Calculated properties

crystal  symmetry  theory  remark  result
CoCu2Ga  P4mm  WC  -  M_tot 0.27 μB per formula unit
NaCuVN2  P-4m2  r2SCAN  another spin order may be lower  magnetic moment per formula unit 1.00 μB
1T-chromium ditelluride  -  SCAN+rVV10  -  magnetic moment 2.50 μB per formula unit
InSbSe  R-3m, No. 166  optB86b-vdW  -  total spin moment per formula unit 0.00 μB
Ba2ZrMnO6  Fm-3m  WC  not the ground state  total spin moment 3.0 μB/formula unit
In3AsP2  Cc, No. 9  r2SCAN  -  magnetic moment per formula unit 0.00 μB
GaInCu2Co2  P-6m2, No. 187  LDA  another spin order may be lower  M_tot 1.78 μB per formula unit
Li8OS3  I4/mmm, No. 139  r2SCAN  -  magnetic moment per formula unit 0.00 μB
Ni3Li  Pm-3m  PBEsol  -  magnetic moment per formula unit 1.24 μB
PtSb7Te16F48  P1  r2SCAN+rVV10  -  magnetic moment 0.00 μB/formula unit
BeP2O6 (beryllium polyphosphate)  P4_32_12, No. 96  r2SCAN+rVV10  -  net magnetic moment 0.00 μB per formula unit
PbMnO3 (lead manganite)  P6_3/mmc, No. 194  LDA  other calculations of this phase find no net moment  total magnetic moment 2.40 μB/formula unit
PbIrNaH6  F-43m, No. 216  r2SCAN  -  net magnetic moment 0.00 μB/formula unit
MgB2C2  Pbcm, No. 57  r2SCAN  -  net moment per formula unit 0.00 μB
RhPbF6  R-3, No. 148  HSE06  another spin order may be lower  total spin moment 1.00 μB per formula unit
IrCo2Si  F-43m, No. 216  r2SCAN  -  magnetic moment per formula unit 3.23 μB
GaInSb4  P-3m1, No. 164  r2SCAN+rVV10  -  total spin moment 0.00 μB per formula unit
Co24CsGe26  C2, No. 5  r2SCAN  the magnetic order is undecided  magnetic moment 6.04 μB per formula unit
Rh3Te8  R-3, No. 148  r2SCAN  -  total spin moment 0.00 μB per formula unit
Zr6NiAl2  P-62m  r2SCAN  the magnetic order is undecided  total spin moment 0.00 μB/formula unit
MnSc2CrO6  P21/c  r2SCAN+U  -  magnetic moment per formula unit 0.00 μB
RhBaSbO6  P-31c, No. 163  vdW-DF-C09  another spin order may be lower  total magnetic moment 1.99 μB/formula unit
Ru2SiO7  P2_1, No. 4  r2SCAN+rVV10  -  magnetic moment per formula unit 0.00 μB
Cu5Mn  Cmmm, No. 65  r2SCAN  -  net magnetic moment 4.2 μB per formula unit
CoFeCl3I  P1, No. 1  optB88-vdW  another spin order may be lower  magnetic moment 7.00 μB/formula unit
SnGeSeS  P2_1/m, No. 11  r2SCAN+rVV10  -  total magnetic moment 0.00 μB per formula unit
IrPO4  Cmcm  r2SCAN  -  total magnetic moment 0.00 μB/formula unit
C14H12CuN4O4  C2/c, No. 15  r2SCAN+rVV10  -  magnetic moment 1.00 μB/formula unit
NpMnKCl6  P-31c, No. 163  r2SCAN+U  -  total spin moment 0.00 μB/formula unit
VNiO4  C2/m, No. 12  r2SCAN+rVV10  -  total magnetic moment per formula unit 1.00 μB
Al2FeBi3O9  P4/mmm, No. 123  SCAN  another spin order may be lower  net magnetic moment 4.69 μB per formula unit
Ga3Rh2Li3  R3m, No. 160  r2SCAN  -  magnetic moment per formula unit 0.00 μB